Computed values

Mn5IrSn2 in P4/mmm by r2SCAN => total spin moment 0.00 μB per formula unit
Fe3RhPt2 in P3m1 by PBEsol (remark: another spin order may be lower) => net moment 8.3 μB/formula unit
Ir2CrGa in I4/mmm by r2SCAN => magnetic moment 0.00 μB per formula unit
In3NpF7 in Cm by r2SCAN+U => total spin moment per formula unit 3.00 μB
CuTiO3 in P-1 by HSEsol => magnetic moment 0.00 μB/formula unit
Nb2SnB in P63/mmc by r2SCAN => magnetic moment 0.00 μB/formula unit
Sr2AlO3F in P4/nmm by r2SCAN => total magnetic moment per formula unit 0.00 μB
NaCdSbS4 in I-4 by r2SCAN => net moment 0.00 μB/formula unit